First-principles data

crystal & space group & method & remark & result \\
\hline
RbNdP4O12 & P21/c, no. 14 & r²SCAN shifted to the HSE06 gap & 4f levels left out & energy at which direct absorption first reaches 1 per micrometre 7.96 eV; computed absorption onset energy minus bandgap 0.48 eV; energy at which direct absorption first reaches 10 per micrometre 8.28 eV; coefficient of direct absorption for 589 nm light 0.00 per μm; maximum theoretical PV efficiency for a 0.5-micrometer-thick absorber (direct absorption only) 0.0 % \\
CeGdH2Cl4 & P-6m2, no. 187 & r²SCAN+rVV10 shifted to the HSE06 gap & - & energy at which direct absorption first reaches 1 per micrometre 4.26 eV; computed absorption onset energy minus bandgap 0.06 eV; energy at which direct absorption first reaches 10 per micrometre 4.30 eV; coefficient of direct absorption for 589 nm light 0.00 per μm; maximum theoretical PV efficiency for a 0.5-micrometer-thick absorber (direct absorption only) 0.0 % \\
clinopyroxene LiFeSi2O6 & C2/c, no. 15 & r²SCAN+U shifted to the HSE06 gap & - & energy at which direct absorption first reaches 1 per micrometre 4.13 eV; computed absorption onset energy minus bandgap 0.11 eV; energy at which direct absorption first reaches 10 per micrometre 4.56 eV; coefficient of direct absorption for 589 nm light 0.00 per μm; maximum theoretical PV efficiency for a 0.5-micrometer-thick absorber (direct absorption only) 0.0 % \\
RbTl2BiBr6 & R3, no. 146 & r²SCAN shifted to the HSE06 gap + SOC & - & energy at which direct absorption first reaches 1 per micrometre 2.99 eV; computed absorption onset energy minus bandgap 0.00 eV; energy at which direct absorption first reaches 10 per micrometre 3.19 eV; coefficient of direct absorption for 589 nm light 0.00 per μm; maximum theoretical PV efficiency for a 0.5-micrometer-thick absorber (direct absorption only) 4.7 % \\
Y3ONS2 & C2/m & r²SCAN shifted to the HSE06 gap & - & energy at which direct absorption first reaches 1 per micrometre 3.76 eV; computed absorption onset energy minus bandgap 0.53 eV; energy at which direct absorption first reaches 10 per micrometre 4.08 eV; coefficient of direct absorption for 589 nm light 0.00 per μm; maximum theoretical PV efficiency for a 0.5-micrometer-thick absorber (direct absorption only) 0.6 % \\
BaBiBO4 & P21/m & r²SCAN shifted to the HSE06 gap & - & energy at which direct absorption first reaches 1 per micrometre 3.87 eV; computed absorption onset energy minus bandgap 0.11 eV; energy at which direct absorption first reaches 10 per micrometre 4.77 eV; coefficient of direct absorption for 589 nm light 0.00 per μm; maximum theoretical PV efficiency for a 0.5-micrometer-thick absorber (direct absorption only) 0.1 % \\
Rb2SiBrCl5 & I4mm, no. 107 & r²SCAN+rVV10 shifted to the HSE06 gap & - & energy at which direct absorption first reaches 1 per micrometre 4.46 eV; computed absorption onset energy minus bandgap 0.62 eV; energy at which direct absorption first reaches 10 per micrometre 5.88 eV; coefficient of direct absorption for 589 nm light 0.00 per μm; maximum theoretical PV efficiency for a 0.5-micrometer-thick absorber (direct absorption only) 0.0 % \\
Ba2La2MgTi3O12 & P-3 & r²SCAN shifted to the HSE06 gap & - & energy at which direct absorption first reaches 1 per micrometre 3.56 eV; computed absorption onset energy minus bandgap 0.09 eV; energy at which direct absorption first reaches 10 per micrometre 4.16 eV; coefficient of direct absorption for 589 nm light 0.00 per μm; maximum theoretical PV efficiency for a 0.5-micrometer-thick absorber (direct absorption only) 1.1 % \\
C6H10O3N2·H2O & P1 & r²SCAN+rVV10 shifted to the HSE06 gap & - & energy at which direct absorption first reaches 1 per micrometre 6.22 eV; computed absorption onset energy minus bandgap 0.27 eV; energy at which direct absorption first reaches 10 per micrometre 6.38 eV; coefficient of direct absorption for 589 nm light 0.00 per μm; maximum theoretical PV efficiency for a 0.5-micrometer-thick absorber (direct absorption only) 0.0 % \\
GdO(IO3) & Pca21, no. 29 & r²SCAN+rVV10 shifted to the HSE06 gap & - & energy at which direct absorption first reaches 1 per micrometre 4.41 eV; computed absorption onset energy minus bandgap 0.47 eV; energy at which direct absorption first reaches 10 per micrometre 4.97 eV; coefficient of direct absorption for 589 nm light 0.00 per μm; maximum theoretical PV efficiency for a 0.5-micrometer-thick absorber (direct absorption only) 0.0 % \\
ordered BaSe0.5S0.5 & I41/amd, no. 141 & r²SCAN+rVV10 shifted to the HSE06 gap & - & energy at which direct absorption first reaches 1 per micrometre 3.06 eV; computed absorption onset energy minus bandgap 0.13 eV; energy at which direct absorption first reaches 10 per micrometre 3.38 eV; coefficient of direct absorption for 589 nm light 0.00 per μm; maximum theoretical PV efficiency for a 0.5-micrometer-thick absorber (direct absorption only) 4.1 % \\
Cs2Al2O(PO4)2 & P-1, no. 2 & r²SCAN shifted to the HSE06 gap & - & energy at which direct absorption first reaches 1 per micrometre 7.57 eV; computed absorption onset energy minus bandgap 0.76 eV; energy at which direct absorption first reaches 10 per micrometre 8.65 eV; coefficient of direct absorption for 589 nm light 0.00 per μm; maximum theoretical PV efficiency for a 0.5-micrometer-thick absorber (direct absorption only) 0.0 % \\
C15H12AgN3O3S & P-1, no. 2 & r²SCAN+rVV10 shifted to the HSE06 gap & - & energy at which direct absorption first reaches 1 per micrometre 3.42 eV; computed absorption onset energy minus bandgap 0.04 eV; energy at which direct absorption first reaches 10 per micrometre 3.55 eV; coefficient of direct absorption for 589 nm light 0.00 per μm; maximum theoretical PV efficiency for a 0.5-micrometer-thick absorber (direct absorption only) 1.1 % \\
NaMnBrF2 & P21/m, no. 11 & r²SCAN+U shifted to the HSE06 gap & - & energy at which direct absorption first reaches 1 per micrometre 5.09 eV; computed absorption onset energy minus bandgap 0.20 eV; energy at which direct absorption first reaches 10 per micrometre 5.93 eV; coefficient of direct absorption for 589 nm light 0.00 per μm; maximum theoretical PV efficiency for a 0.5-micrometer-thick absorber (direct absorption only) 0.0 % \\
InAlP2S8 & P222 & r²SCAN+rVV10 shifted to the HSE06 gap & - & energy at which direct absorption first reaches 1 per micrometre 3.67 eV; computed absorption onset energy minus bandgap 0.06 eV; energy at which direct absorption first reaches 10 per micrometre 4.32 eV; coefficient of direct absorption for 589 nm light 0.00 per μm; maximum theoretical PV efficiency for a 0.5-micrometer-thick absorber (direct absorption only) 0.6 % \\
CeBS3 & Pna21, no. 33 & r²SCAN shifted to the HSE06 gap & - & energy at which direct absorption first reaches 1 per micrometre 3.34 eV; computed absorption onset energy minus bandgap 0.01 eV; energy at which direct absorption first reaches 10 per micrometre 4.99 eV; coefficient of direct absorption for 589 nm light 0.00 per μm; maximum theoretical PV efficiency for a 0.5-micrometer-thick absorber (direct absorption only) 1.2 % \\
Ra4PbO5 & I4, no. 79 & r²SCAN shifted to the HSE06 gap & - & energy at which direct absorption first reaches 1 per micrometre 3.83 eV; computed absorption onset energy minus bandgap 0.34 eV; energy at which direct absorption first reaches 10 per micrometre 4.21 eV; coefficient of direct absorption for 589 nm light 0.00 per μm; maximum theoretical PV efficiency for a 0.5-micrometer-thick absorber (direct absorption only) 0.2 % \\
RbNaHfF6 & P-31c & r²SCAN shifted to the HSE06 gap & - & energy at which direct absorption first reaches 1 per micrometre 9.47 eV; computed absorption onset energy minus bandgap 0.22 eV; energy at which direct absorption first reaches 10 per micrometre 10.10 eV; coefficient of direct absorption for 589 nm light 0.00 per μm; maximum theoretical PV efficiency for a 0.5-micrometer-thick absorber (direct absorption only) 0.0 % \\
T-La2CuO4 & I4/mmm, no. 139 & r²SCAN shifted to the HSE06 gap & - & energy at which direct absorption first reaches 1 per micrometre 3.19 eV; computed absorption onset energy minus bandgap 0.42 eV; energy at which direct absorption first reaches 10 per micrometre 3.31 eV; coefficient of direct absorption for 589 nm light 0.00 per μm; maximum theoretical PV efficiency for a 0.5-micrometer-thick absorber (direct absorption only) 2.4 % \\
ScPaGeO6 & P-31c & r²SCAN shifted to the HSE06 gap & - & energy at which direct absorption first reaches 1 per micrometre 4.79 eV; computed absorption onset energy minus bandgap 0.08 eV; energy at which direct absorption first reaches 10 per micrometre 5.42 eV; coefficient of direct absorption for 589 nm light 0.00 per μm; maximum theoretical PV efficiency for a 0.5-micrometer-thick absorber (direct absorption only) 0.0 % \\
LaInO3 & P63/mmc & r²SCAN shifted to the HSE06 gap & - & energy at which direct absorption first reaches 1 per micrometre 4.02 eV; computed absorption onset energy minus bandgap 0.39 eV; energy at which direct absorption first reaches 10 per micrometre 4.60 eV; coefficient of direct absorption for 589 nm light 0.00 per μm; maximum theoretical PV efficiency for a 0.5-micrometer-thick absorber (direct absorption only) 0.0 % \\
K2H2P2O6·H2O & P21/c, no. 14 & r²SCAN shifted to the HSE06 gap & - & energy at which direct absorption first reaches 1 per micrometre 7.09 eV; computed absorption onset energy minus bandgap 0.41 eV; energy at which direct absorption first reaches 10 per micrometre 7.40 eV; coefficient of direct absorption for 589 nm light 0.00 per μm; maximum theoretical PV efficiency for a 0.5-micrometer-thick absorber (direct absorption only) 0.0 % \\
KFe(SO4)2 & P-3, no. 147 & r²SCAN+U shifted to the HSE06 gap & - & energy at which direct absorption first reaches 1 per micrometre 3.83 eV; computed absorption onset energy minus bandgap 0.10 eV; energy at which direct absorption first reaches 10 per micrometre 3.90 eV; coefficient of direct absorption for 589 nm light 0.00 per μm; maximum theoretical PV efficiency for a 0.5-micrometer-thick absorber (direct absorption only) 0.3 % \\
SrPdF6 & R-3 & r²SCAN shifted to the HSE06 gap & - & energy at which direct absorption first reaches 1 per micrometre 4.63 eV; computed absorption onset energy minus bandgap 0.10 eV; energy at which direct absorption first reaches 10 per micrometre 4.87 eV; coefficient of direct absorption for 589 nm light 0.00 per μm; maximum theoretical PV efficiency for a 0.5-micrometer-thick absorber (direct absorption only) 0.0 % \\
CsTlTiCl6 & P312, no. 149 & r²SCAN+rVV10 shifted to the HSE06 gap & - & energy at which direct absorption first reaches 1 per micrometre 3.00 eV; computed absorption onset energy minus bandgap 0.06 eV; energy at which direct absorption first reaches 10 per micrometre 3.01 eV; coefficient of direct absorption for 589 nm light 0.00 per μm; maximum theoretical PV efficiency for a 0.5-micrometer-thick absorber (direct absorption only) 3.8 % \\
Yb(SeO3)Cl & Pnma, no. 62 & r²SCAN shifted to the HSE06 gap & - & energy at which direct absorption first reaches 1 per micrometre 4.10 eV; computed absorption onset energy minus bandgap 0.02 eV; energy at which direct absorption first reaches 10 per micrometre 4.20 eV; coefficient of direct absorption for 589 nm light 0.00 per μm; maximum theoretical PV efficiency for a 0.5-micrometer-thick absorber (direct absorption only) 0.0 % \\
alpha-Cr2O3 & - & r²SCAN+U shifted to the HSE06 gap & - & energy at which direct absorption first reaches 1 per micrometre 4.57 eV; computed absorption onset energy minus bandgap 0.04 eV; energy at which direct absorption first reaches 10 per micrometre 4.65 eV; coefficient of direct absorption for 589 nm light 0.00 per μm; maximum theoretical PV efficiency for a 0.5-micrometer-thick absorber (direct absorption only) 0.0 % \\
TiGe2O6 & C2/c & r²SCAN shifted to the HSE06 gap & - & energy at which direct absorption first reaches 1 per micrometre 5.33 eV; computed absorption onset energy minus bandgap 0.20 eV; energy at which direct absorption first reaches 10 per micrometre 5.43 eV; coefficient of direct absorption for 589 nm light 0.00 per μm; maximum theoretical PV efficiency for a 0.5-micrometer-thick absorber (direct absorption only) 0.0 % \\
Li2PbThCl8 & P-1, no. 2 & r²SCAN shifted to the HSE06 gap + SOC & - & energy at which direct absorption first reaches 1 per micrometre 4.63 eV; computed absorption onset energy minus bandgap 0.02 eV; energy at which direct absorption first reaches 10 per micrometre 4.64 eV; coefficient of direct absorption for 589 nm light 0.00 per μm; maximum theoretical PV efficiency for a 0.5-micrometer-thick absorber (direct absorption only) 0.0 % \\
CaGe2VO7 & C2, no. 5 & r²SCAN+U shifted to the HSE06 gap & - & energy at which direct absorption first reaches 1 per micrometre 3.26 eV; computed absorption onset energy minus bandgap 0.10 eV; energy at which direct absorption first reaches 10 per micrometre 3.30 eV; coefficient of direct absorption for 589 nm light 0.00 per μm; maximum theoretical PV efficiency for a 0.5-micrometer-thick absorber (direct absorption only) 1.5 % \\
EuCm(PO4)2 & I-4m2, no. 119 & r²SCAN shifted to the HSE06 gap & - & energy at which direct absorption first reaches 1 per micrometre 2.89 eV; energy at which direct absorption first reaches 10 per micrometre 2.96 eV; coefficient of direct absorption for 589 nm light 0.00 per μm; maximum theoretical PV efficiency for a 0.5-micrometer-thick absorber (direct absorption only) 5.4 % \\
Rb(NH3)2F & C2/c, no. 15 & r²SCAN shifted to the HSE06 gap & - & energy at which direct absorption first reaches 1 per micrometre 6.38 eV; computed absorption onset energy minus bandgap 0.26 eV; energy at which direct absorption first reaches 10 per micrometre 7.74 eV; coefficient of direct absorption for 589 nm light 0.00 per μm; maximum theoretical PV efficiency for a 0.5-micrometer-thick absorber (direct absorption only) 0.0 % \\